{"compound": "MnPt5", "space_group": "Cmmm", "method": "PBEsol", "minimum optical phonon frequency ω_min at the Γ point (imaginary modes negative) [cm⁻¹]": 98.36}
{"compound": "Ba2LaTaO6", "space_group": "R-3", "system": "+1.2% biaxial strain in the (10-10) plane", "method": "r2SCAN", "minimum optical phonon frequency ω_min at the Γ point (imaginary modes negative) [cm⁻¹]": 59.80}
{"compound": "BaCdCO3F2", "space_group": "P63/m", "method": "SevenNet-0 (machine-learned potential)", "minimum optical phonon frequency ω_min at the Γ point (imaginary modes negative) [cm⁻¹]": 46.88}
{"compound": "ScGa4AlAs6", "space_group": "P3m1", "method": "r2SCAN", "minimum optical phonon frequency ω_min at the Γ point (imaginary modes negative) [cm⁻¹]": 24.20}